DFT results

Formula & Symmetry & System & Functional & Remark & Result \\
\hline
B2 CoGa & Pm-3m & Fe substituting for Ga, 1 in 16 & DFT (r2SCAN) & doubtful: the reference from which the result counts may be unsound & substitution energy -0.5 eV \\
La$_2$O$_2$P$_2$PdRh & No. 115 & - & DFT (r2SCAN) & - & colour CIELAB (L*) 63; colour CIELAB (a*) -5; colour CIELAB (b*) 4; colour CIELAB (C*) 6 \\
L12 Ni$_3$V & - & - & DFT (r2SCAN) & - & density of states within about 0.2 eV of the Fermi level 0.999 states/eV per atom; mean Fermi velocity 1.874 10⁵ m/s; spin polarisation near the Fermi level 93.26 %; largest spin moment on one atom 1.114 μB \\
Ga$_3$MoZn$_3$ & No. 166 & - & PET-MAD-S 1.6 (machine-learned potential) & - & lowest optical phonon at the zone centre (negative if imaginary) 70.98 cm⁻¹ \\
amorphous Mo72Ti16Y12 & - & - & DFT (r2SCAN) & a learned potential made the glass; some cells are partly ordered & harmonic heat capacity (500 K) 0.280 J/(g K); harmonic heat capacity (600 K) 0.281 J/(g K) \\
Ca$_3$LaO$_9$Y$_3$ & No. 146 & - & r2SCAN+D3(BJ)-ATM & doubtful: it includes the strain energy of another functional's geometry & formation energy -3.5 eV per atom \\
BiCu$_2$LaO$_2$S$_2$ & No. 99 & substitutional F impurity at the S site (F$_{\mathrm{S}}$), site 1b at 0.5 0.5 0.83 & hybrid DFT (HSE06) & - & transition level above valence band (+1/0) 1.42 eV; transition level below conduction band (+1/0) 0.00 eV \\
CrNdOSSe & No. 12 & - & DFT (r2SCAN) & 4f moments left out; the magnetic order is undecided & magnetic moment 0.6 μB per atom \\
Br$_8$HgNa$_3$Tl$_3$ & No. 166 & - & r2SCAN+rVV10 & - & nearest neighbours (Hg–Br) 2.85 Å; nearest neighbours (Na–Br) 2.95 Å; nearest neighbours (Tl–Br) 3.29 Å \\
Ta2Ni9Cu & P4/mmm & - & DFT (r2SCAN) & - & shear modulus 99.8 GPa; Young's modulus 261 GPa; Poisson ratio 0.31; density 11.4 g/cm³; hydrostatic bulk modulus 228 GPa \\
melt-quenched amorphous Ge$_6$As$_{19}$Se$_{75}$ & - & - & r2SCAN with HSE06's shift & a learned potential made the glass; this method failed a lab check: Tauc gap, between like materials & calculated Tauc gap 1.607 eV \\
Pu$_2$S$_5$U & No. 62 & - & DFT (r2SCAN) & - & formation energy -2.1 eV per atom \\
Li2In2SiS6 & Cc & - & DFT (r2SCAN) & - & highest phonon frequency 581 cm-1; highest longitudinal phonon frequency at gamma 575 cm-1; mean phonon frequency 240 cm-1; Debye temperature of the mean phonon frequency 460 K; widest phonon gap 101 cm-1; zero point energy 44.6 meV/atom \\
CaCd2TeO6 & P21/c & - & r2SCAN shifted to the HSE06 gap & - & onset of direct absorption at 1 per μm 4.06 eV; calculated onset above band gap 0.61 eV; onset of direct absorption at 10 per μm 4.69 eV; direct absorption at 589 nm 0.00 per μm; efficiency of an ideal solar cell 0.5 μm thick by direct absorption 0.1 % \\
GaRhV$_2$ & No. 139 & - & DFT (r2SCAN) & - & states at the Fermi level per eV per atom of its element (V 3d) 0.46; states at the Fermi level per eV per atom of its element (Rh 4d) 0.43; states at the Fermi level per eV per atom of its element (Ga 4s) 0.007; states at the Fermi level per eV per atom of its element (Ga 4p) 0.088 \\
VZn$_{15}$ & No. 187 & - & DFT (r2SCAN) & - & states at the Fermi level 0.26 per eV per atom \\
BaGa$_4$O$_7$ & No. 15 & neutral vacant O site (Va$_{\mathrm{O}}$) (site 4 of 4), 24-atom cell, from the pure elements & DFT (r2SCAN) & - & formation energy 4.9 eV \\
MgHf2C & P63/mmc & - & PET-MAD-S 1.6 (machine-learned potential) & - & shear modulus (Hill average) 58.57 GPa; Young's modulus (Hill average) 143.4 GPa; elastic constant C11 206.0 GPa; elastic constant C12 33.86 GPa; elastic constant C13 37.78 GPa; elastic constant C33 154.8 GPa \\
MgC2O4·2H2O & Fddd & - & r2SCAN+rVV10 & - & mean Bader basin volume (Mg) 4.6 Å³; mean Bader basin volume (H) 1.8 Å³; mean Bader basin volume (C) 5.5 Å³; mean Bader basin volume (O) 17.2 Å³ \\
BrHg$_2$Sb & No. 51 & - & r2SCAN+rVV10 & - & calculated least direct gap 0.30 eV; calculated band gap with spin-orbit coupling 0.37 eV \\
GaN & - & Li–Mn complex (Li$_{\mathrm{Ga}}$–Mn$_{\mathrm{Ga}}$) & hybrid DFT (HSE06) & another spin is within 0.1 eV & net spin moment (charge +1) 1 μB \\
Ti3Fe2Ru & P4/mmm & - & DFT (r2SCAN) & - & electrons per atom (filled shells, Ti 3d) 2.9; band centre from the Fermi level (filled shells, Ti 3d) -2.28 eV; electrons per atom (filled shells, Fe 3d) 7.0; band centre from the Fermi level (filled shells, Fe 3d) -1.85 eV; electrons per atom (filled shells, Ru 4d) 7.4; band centre from the Fermi level (filled shells, Ru 4d) -2.89 eV \\
Al$_4$NiZn & No. 141 & - & DFT (r2SCAN) & - & mean Bader basin volume (Ni) 30.1 Å³; mean Bader basin volume (Zn) 27.6 Å³; mean Bader basin volume (Al) 9.6 Å³ \\
C22H38N2O6S2 & P-1 & - & r2SCAN+rVV10 & - & electron mass (at 5° from a) 5.1 m_e; electron mass (at 17° from the normal to the ac plane) 19 m_e \\